Calculated properties

## TiVInC [P-3m1]
r2SCAN results
conventional cell volume (8 atoms): 113.0 Å³

## LiAs [P3_221]
r2SCAN+D4 results
conventional cell volume (6 atoms): 107.1 Å³

## LaAsS [Pnma]
r2SCAN+rVV10 results
conventional cell volume (Z = 4): 284.5 Å³

## Ta2NbVSe16 [I422]
SevenNet-l3i5 (machine-learned potential) results
conventional cell volume (Z = 2): 930.8 Å³

## Li2CdSiSe2S2 [Pmn2_1]
r2SCAN results
conventional cell volume (Z = 2): 359.0 Å³
volume per atom: 22.44 Å³

## La2CoRu2 [Immm]
r2SCAN results
conventional cell volume (Z = 2): 210.5 Å³
volume per atom: 21.05 Å³

## SrScAgSeTe2 [Cmcm]
r2SCAN+D3(BJ)-ATM results
conventional cell volume: 647.1 Å³
number of atoms in the cell: 24

## V3Au2 [I4/mmm]
r2SCAN+SOC results
conventional cell volume: 147.7 Å³
number of atoms in the cell: 10

## Hf4CuZn [P4/mmm]
MACE-MPA-0 (machine-learned potential) results
conventional cell volume (Z = 1): 115.6 Å³

## Y6AlGaC2 [Fm-3m]
PET-MAD-S 1.6 (machine-learned potential) results
conventional cell volume: 921.1 Å³
number of formula units Z: 4

## LaCu2Ni3 [P6/mmm]
LDA results
conventional cell volume: 82.77 Å³
number of atoms in the cell: 6

## CaPt2Zn [R-3m]
r2SCAN results
conventional cell volume (hexagonal axes): 645.5 Å³
number of atoms in the cell: 36
volume per atom: 17.93 Å³

## Rb2O8IBr [I-4m2]
LDA results
conventional cell volume (24 atoms): 409.3 Å³

## cinnabar-type HgSe [P3221]
r2SCAN+rVV10 results
conventional cell volume: 156.8 Å³
number of formula units Z: 3

## BaSrPtI [P2_1/m]
HSE06 results
conventional cell volume: 286.2 Å³
number of atoms in the cell: 8

## cubic GeTe [Fm-3m]
r2SCAN results
conventional cell volume (Z = 4): 212.7 Å³